At the PET-MAD, harmonic, at constant volume, on a structure that the potential relaxed and DFT didn't level, tetragonal BaSrZrO4 in No. 113 shows a harmonic heat capacity at 298 K by a learned potential of 148.4 J/(mol K).
At the PET-OMat, harmonic, at constant volume, on a structure that the potential relaxed and DFT didn't level, Eu3Dy2Si3 in P4/mbm shows a harmonic heat capacity at 298 K by a learned potential of 191.2 J/(mol K).
At the a learned potential, harmonic, at constant volume, without any electrons' part, on a structure that the potential relaxed and DFT didn't level, tetragonal Li2SrP2 in No. 139 (element: Sr) shows a harmonic heat capacity at 298 K by a learned potential of 107.0 J/(mol K).
According to a learned potential, harmonic, at constant volume, without any electrons' part, on a structure that the potential relaxed and DFT didn't, tetragonal Y2GaPb5 in No. 123 (element: Y) has a harmonic heat capacity at 298 K by a learned potential of 196.8 J/(mol K).
According to PET-OMat, harmonic, at constant volume, on a structure that the potential relaxed and DFT didn't, CoZn2In in P-421m has a harmonic heat capacity at 298 K by a learned potential of 95.2 J/(mol K).
At the PET-MAD, harmonic, at constant volume, on a structure that the potential relaxed and DFT didn't level, monoclinic ScGaO2 in No. 14 shows a harmonic heat capacity at 298 K by a learned potential of 79.2 J/(mol K).
At the a learned potential, harmonic, at constant volume, without any electrons' part, on a structure that the potential relaxed and DFT didn't level, tetragonal ScGeTaN4 in No. 76 shows a harmonic heat capacity at 298 K by a learned potential of 124.6 J/(mol K).
At the PET-MAD, harmonic, at constant volume, on a structure that the potential relaxed and DFT didn't level, orthorhombic TiGa2Sn2 in No. 71 shows a harmonic heat capacity at 298 K by a learned potential of 119.5 J/(mol K).
At the a learned potential, harmonic, at constant volume, without any electrons' part, on a structure that the potential relaxed and DFT didn't level, triclinic Ag2NOF7 in No. 1 (element: O) shows a harmonic heat capacity at 298 K by a learned potential of 224 J/(mol K).
According to a learned potential, harmonic, at constant volume, without any electrons' part, on a structure that the potential relaxed and DFT didn't, monoclinic CuAlZrSiN4 in No. 7 has a harmonic heat capacity at 298 K by a learned potential of 132.8 J/(mol K).
According to PET-MAD, harmonic, at constant volume, on a structure that the potential relaxed and DFT didn't, hexagonal NbNi2As3 in No. 187 has a harmonic heat capacity at 298 K by a learned potential of 140.4 J/(mol K).
According to PET-MAD, harmonic, at constant volume, on a structure that the potential relaxed and DFT didn't, orthorhombic LaTaCuSi in No. 63 has a harmonic heat capacity at 298 K by a learned potential of 94.4 J/(mol K).